{"formula": "TiCrRhGa", "sg": "F-43m, #216", "xc": "r²SCAN + spin-orbit coupling", "spin magnetisation [T]": 0.77}
{"formula": "YCrS3", "sg": "Pnma, #62", "xc": "r2SCAN", "mean electron effective mass [electron masses]": 0.99}
{"formula": "Sr3P6O6N8", "sg": "P-3, #147", "case": "T/K = 300", "xc": "r2SCAN", "lattice thermal conductivity (a) [W/(m K)]": 3.7, "lattice thermal conductivity (b) [W/(m K)]": 3.7, "lattice thermal conductivity (c) [W/(m K)]": 2.3}
{"formula": "VSbO5", "sg": "C2/c, #15", "xc": "r²SCAN shifted to the HSE06 gap", "refractive index at long wavelengths": 1.97, "electronic permittivity": 3.86, "refractive index at 589 nm": 2.03, "birefringence at long wavelengths": 0.087, "birefringence at 589 nm": 0.101, "Abbe number": 22}
{"formula": "Zr3Pd2Ga4", "sg": "C2/m, #12", "xc": "r2SCAN", "states at the Fermi level [per eV per atom]": 0.60}
{"formula": "Mn5Al", "sg": "Cmmm, #65", "xc": "r2SCAN", "states at the Fermi level [per eV per atom]": 0.59}
{"formula": "SrCa2O3", "sg": "P-3m1, #164", "xc": "r2SCAN", "mean longitudinal polar phonon [meV]": 66}
{"formula": "tricalcium tungstate", "sg": "Ia-3, #206", "xc": "r2SCAN", "net magnetic moment [μB per atom]": 0.0}
{"formula": "KYO2", "sg": "R-3m, #166", "xc": "HSE06", "computed least direct gap [eV]": 5.82, "computed band gap with spin-orbit coupling [eV]": 5.59}
{"formula": "IrI2Br2", "sg": "P-1, #2", "xc": "r²SCAN+rVV10", "density [g/cm³]": 6.18, "energy above competing phases [meV/atom]": 26, "cohesive energy [eV/atom]": 2.93}
{"formula": "Ag2Si2O5", "sg": "Pbcn", "xc": "r²SCAN + spin-orbit coupling", "undoped conductivity over relaxation time (900 K) [×10¹⁸ per Ω m s]": 0.00042}
{"formula": "ordered SnPbSTe0.5Se0.5", "sg": "Pm, #6", "xc": "GLLB-SC", "computed smallest direct gap [eV]": 1.433}
{"formula": "TaNiGe", "sg": "P-62m, #189", "xc": "PBEsol", "bulk modulus [GPa]": 215}
{"formula": "CaLaRh4Ge4", "sg": "P4/mmm, #123", "xc": "r2SCAN", "resistivity times mean free path along worst axis [×10⁻¹⁶ Ω m²]": 21.7}
{"formula": "Ba3Cr2S6", "sg": "R-3c", "case": "at 600 K", "xc": "r2SCAN", "frequency below which heat is carried (50%) [cm-1]": 45, "frequency below which heat is carried (90%) [cm-1]": 189}
{"formula": "Ta2Ni2Au", "sg": "P4/mbm, #127", "xc": "r2SCAN", "elastic constant (C11) [GPa]": 331, "elastic constant (C12) [GPa]": 151, "elastic constant (C13) [GPa]": 205, "elastic constant (C33) [GPa]": 293, "elastic constant (C44) [GPa]": 110, "elastic constant (C66) [GPa]": 119}